Task: estimate the PET-OMat-S (machine-learned potential) result for the scandium rhodium platinum boride ScRh2PtB in #123.
Answer: unit cell volume 71.65 Å³ and number of atoms in the cell 5

Q: What does DFT (PBEsol) give for the francium tin telluride FrSnTe3 in #2 (remark: doubtful: it relaxed to a cell whose proportions differ from the given one's by over 8%)?
A: The unit cell volume (Z = 2) is 418.4 Å³.

Q: What does r2SCAN+rVV10 give for Ba(PF6)2 in #115?
A: The unit cell volume is 220.8 Å³, the number of formula units Z is 1 and the volume per atom is 14.72 Å³.

Task: estimate the DFT (r2SCAN) result for CeCoSiN in #129.
Answer: unit cell volume (Z = 2) 113.8 Å³

Q: What does DFT (PBEsol) give for the gallium aluminum nitride GaAl3N4 in #215?
A: The unit cell volume is 85.57 Å³ and the number of formula units Z is 1.

Task: estimate the DFT (r2SCAN) result for FePdNi intermetallic in #187.
Answer: unit cell volume (Z = 1) 38.04 Å³

Q: What does DFT (PBEsol) give for GeTe2 in I-42d?
A: The unit cell volume (12 atoms) is 380.7 Å³.

Task: estimate the hybrid DFT (HSE06) result for Cs2Sn2Br5Cl in Pmc21.
Answer: unit cell volume 756.1 Å³, number of formula units Z 2 and volume per atom 37.80 Å³

Task: estimate the DFT (r2SCAN) result for VZnBi in I4/mmm.
Answer: unit cell volume (Z = 4) 228.9 Å³

Task: estimate the DFT (PBEsol) result for Hf2FeIr2CoGa2 in #115.
Answer: unit cell volume 115.4 Å³ and number of atoms in the cell 8

Q: What does r2SCAN+rVV10 give for OsCl4 in I4/mmm?
A: The unit cell volume is 231.9 Å³ and the number of atoms in the cell is 10.

Q: What does MACE-MPA-0 (machine-learned potential) give for pyrite-type GeN2?
A: The unit cell volume is 108.7 Å³ and the number of atoms in the cell is 12.

Task: estimate the SOGGA result for La2Zn2SiGe in C2221.
Answer: unit cell volume 520.4 Å³, number of formula units Z 4 and volume per atom 21.68 Å³

Task: estimate the DFT (PBE) result for FeCu in P4/mmm.
Answer: unit cell volume 24.11 Å³, number of atoms in the cell 2 and volume per atom 12.06 Å³

Task: estimate the DFT (r2SCAN) result for Cu2HgSiS4 in #121.
Answer: unit cell volume 307.2 Å³, number of atoms in the cell 16 and volume per atom 19.20 Å³

Task: estimate the DFT (r2SCAN) result for TaRh in Pmma.
Answer: unit cell volume (4 atoms) 62.88 Å³ and volume per atom 15.72 Å³

Task: estimate the DFT (PBEsol) result for the barium calcium telluride BaCaTe2 in #166.
Answer: unit cell volume (hexagonal axes, 12 atoms) 435.3 Å³

Task: estimate the DFT (r2SCAN) result for Li2ScGaCl6 in R3.
Answer: unit cell volume (hexagonal axes) 688.5 Å³ and number of atoms in the cell 30

Task: estimate the MACE-MPA-0 (machine-learned potential) result for V2FeCoPd6Ni6 in #121.
Answer: unit cell volume 417.7 Å³ and number of formula units Z 2

Q: What does DFT (PBEsol) give for the scandium indium nitride Sc3In2N5 in #12?
A: The unit cell volume is 235.1 Å³ and the number of formula units Z is 2.

Q: What does DFT (r2SCAN) give for the lanthanum yttrium tin silicide La2Y2Sn3Si in #38?
A: The unit cell volume is 456.8 Å³ and the number of atoms in the cell is 16.

Q: What does r2SCAN+rVV10 give for SrCa2Sn3Te6 in C2/m?
A: The unit cell volume (Z = 2) is 796.8 Å³ and the volume per atom is 33.20 Å³.

Q: What does DFT (r2SCAN) give for TaIr2Al in P4/mmm?
A: The unit cell volume (4 atoms) is 58.45 Å³.

Task: estimate the PBE+U result for the manganese copper niobium oxide MnCu2Nb2O8 in #15.
Answer: unit cell volume (Z = 4) 627.1 Å³